{"formula": "monoclinic GaGe4Ni2Sc4", "sg": "C2/m, monoclinic", "xc": "DFT-r2SCAN", "ratio of absorption cross-section to particle volume for a small sphere suspended in water at wavelengths of 400 to 700 nm [μm²/μm³]": 13, "ratio of absorption cross-section to particle volume for a small sphere suspended in water at wavelengths of 700 to 1350 nm [μm²/μm³]": 4.5}
{"formula": "TbFe2Si2", "sg": "I4/mmm", "xc": "DFT-r2SCAN", "ratio of absorption cross-section to particle volume for a small sphere suspended in water at wavelengths of 400 to 700 nm [μm²/μm³]": 17, "ratio of absorption cross-section to particle volume for a small sphere suspended in water at wavelengths of 700 to 1350 nm [μm²/μm³]": 6.8}
{"formula": "monoclinic Ba2Mg6Zn", "sg": "C2/m, monoclinic", "xc": "DFT-r2SCAN", "ratio of absorption cross-section to particle volume for a small sphere suspended in water at wavelengths of 400 to 700 nm [μm²/μm³]": 22, "ratio of absorption cross-section to particle volume for a small sphere suspended in water at wavelengths of 700 to 1350 nm [μm²/μm³]": 4.4}
{"formula": "orthorhombic GeLaPt", "sg": "Imm2, orthorhombic", "xc": "DFT-r2SCAN", "ratio of absorption cross-section to particle volume for a small sphere suspended in water at wavelengths of 400 to 700 nm [μm²/μm³]": 12, "ratio of absorption cross-section to particle volume for a small sphere suspended in water at wavelengths of 700 to 1350 nm [μm²/μm³]": 5.4}
{"formula": "trigonal P2Sc3Se", "sg": "P-3m1, trigonal", "xc": "DFT-r2SCAN", "ratio of absorption cross-section to particle volume for a small sphere suspended in water at wavelengths of 400 to 700 nm [μm²/μm³]": 11, "ratio of absorption cross-section to particle volume for a small sphere suspended in water at wavelengths of 700 to 1350 nm [μm²/μm³]": 12}
{"formula": "rhombohedral BaSb2Sn2", "sg": "R-3m, rhombohedral", "xc": "r2SCAN+rVV10", "ratio of absorption cross-section to particle volume for a small sphere suspended in water at wavelengths of 400 to 700 nm [μm²/μm³]": 7.4, "ratio of absorption cross-section to particle volume for a small sphere suspended in water at wavelengths of 700 to 1350 nm [μm²/μm³]": 1.7}
{"formula": "orthorhombic La6Pd5Pt", "sg": "Immm, orthorhombic", "xc": "DFT-r2SCAN", "ratio of absorption cross-section to particle volume for a small sphere suspended in water at wavelengths of 400 to 700 nm [μm²/μm³]": 19, "ratio of absorption cross-section to particle volume for a small sphere suspended in water at wavelengths of 700 to 1350 nm [μm²/μm³]": 10}
{"formula": "tetragonal Ni2PRh4Sc2", "sg": "I4/mmm, tetragonal", "xc": "DFT-r2SCAN", "ratio of absorption cross-section to particle volume for a small sphere suspended in water at wavelengths of 400 to 700 nm [μm²/μm³]": 14, "ratio of absorption cross-section to particle volume for a small sphere suspended in water at wavelengths of 700 to 1350 nm [μm²/μm³]": 3.1}
{"formula": "ZnGa", "sg": "P4/mmm", "xc": "DFT-r2SCAN", "ratio of absorption cross-section to particle volume for a small sphere suspended in water at wavelengths of 400 to 700 nm [μm²/μm³]": 2.9, "ratio of absorption cross-section to particle volume for a small sphere suspended in water at wavelengths of 700 to 1350 nm [μm²/μm³]": 1.1}
{"formula": "Ca2Ir2Sn", "sg": "Immm", "xc": "DFT-r2SCAN", "ratio of absorption cross-section to particle volume for a small sphere suspended in water at wavelengths of 400 to 700 nm [μm²/μm³]": 14, "ratio of absorption cross-section to particle volume for a small sphere suspended in water at wavelengths of 700 to 1350 nm [μm²/μm³]": 6.2}
{"formula": "hexagonal Mg2Zn6Zr", "sg": "P6/mmm, hexagonal", "xc": "DFT-r2SCAN", "ratio of absorption cross-section to particle volume for a small sphere suspended in water at wavelengths of 400 to 700 nm [μm²/μm³]": 14, "ratio of absorption cross-section to particle volume for a small sphere suspended in water at wavelengths of 700 to 1350 nm [μm²/μm³]": 3.3}
{"formula": "orthorhombic AlB4Nb3", "sg": "Pmmm, orthorhombic", "xc": "DFT-r2SCAN", "ratio of absorption cross-section to particle volume for a small sphere suspended in water at wavelengths of 400 to 700 nm [μm²/μm³]": 11, "ratio of absorption cross-section to particle volume for a small sphere suspended in water at wavelengths of 700 to 1350 nm [μm²/μm³]": 5.1}